Computed values

Within r2SCAN+rVV10, the (101) face of tetragonal Al<sub>2</sub>BiSb (I-42d, no. 122) (terminated by a half-occupied layer of Al, with Bi beneath) is found to have a calculated band gap at the surface of 0.22 eV.

Within r2SCAN+U, the (100) face of orthorhombic LaMoO<sub>4</sub> (Cmcm, no. 63) (LaMoO<sub>4</sub>-terminated, with LaMoO<sub>4</sub> beneath) is found to have a calculated band gap at the surface of 1.08 eV.

The (0001) face of rhombohedral SrGa<sub>2</sub>Sb<sub>2</sub>O<sub>7</sub> (R32, no. 155) (terminated by a half-occupied layer of Sr, with 3 O beneath) was studied in r2SCAN, where its calculated band gap at the surface equals 3.63 eV.

The (11-20) face of rhombohedral SrMnF<sub>6</sub> (R-3m, no. 166) (terminated by 2 F, with SrMnF<sub>2</sub> beneath) was studied in r2SCAN+U, where its calculated band gap at the surface equals 3.47 eV.